Calculated properties

ZnFeC2O6 [P-1, No. 2] by r2SCAN+U → CBM effective mass 5.30 m_0
MoGd2Ra3O9 [P-3m1, No. 164] by r2SCAN → CBM effective mass 1.20 m_0
Be3CdSeTe3 [R3m] by HSE06 (remark: doubtful) → CBM effective mass 0.37 m_0
GaPH2S4 [P1, No. 1] by r2SCAN+rVV10 → CBM effective mass 2.50 m_0
Li2O8IBr [I-4m2] by r2SCAN → CBM effective mass 0.86 m_0
C32H16I2N8Sn [P-1] by r2SCAN+rVV10 → CBM effective mass 2.90 m_0
GaAg2BO4 [I-4, No. 82] by r2SCAN → CBM effective mass 0.33 m_0
Pt4Zr3As4 [I-42m, No. 121] by LDA (remark: doubtful: the gap is so narrow that the bands may be inverted) → CBM effective mass 0.10 m_0
Au2RbCsSe2 [Amm2, No. 38] by r2SCAN+rVV10 → CBM effective mass 0.42 m_0
C28H26N2Te2 [P-1, No. 2] by r2SCAN+rVV10 → CBM effective mass 2.90 m_0
TiSrTeO6 [P-31c, No. 163] by r2SCAN → CBM effective mass 1.30 m_0
Mo2WS4Te2 [Cm, No. 8], two-dimensional crystal, 1 monolayer by HISS+SOC → CBM effective mass 0.38 m_0
NaCu3ZrSe2S2 [Cmm2] by mBJ → CBM effective mass 1.32 m_0
Tl4RbCl5 [Immm, No. 71] by r2SCAN+rVV10 → CBM effective mass 0.62 m_0
(C8H12N2)(C2H2O4) [P-1, No. 2] by r2SCAN+rVV10 → CBM effective mass 4.80 m_0
Sn2PuKCl8 [P-1, No. 2] by r2SCAN+rVV10 → CBM effective mass 11.00 m_0
Ba8Te3SeH8 [C2/m, No. 12] by N12 → CBM effective mass 0.45 m_0
PdCs3F6 [P4/mnc, No. 128] by r2SCAN → CBM effective mass 3.70 m_0
samarium calcium oxyborate (Ca4SmO(BO3)3) [Cm, No. 8] by r2SCAN → CBM effective mass 0.74 m_0
C22H24Eu2O16 [P-1, No. 2] by r2SCAN+rVV10 → CBM effective mass 39.00 m_0
WNa3O4Cl [P4/nmm, No. 129] by r2SCAN → CBM effective mass 0.73 m_0
CrAl2Li2SbO8 [Cm, No. 8] by r2SCAN+U → CBM effective mass 0.71 m_0
vanadium disulfide (VS2) [Fmm2, No. 42] by r2SCAN+rVV10 → CBM effective mass 1.80 m_0
Sr4SbNTe [Cmcm] by r2SCAN+rVV10 → CBM effective mass 0.33 m_0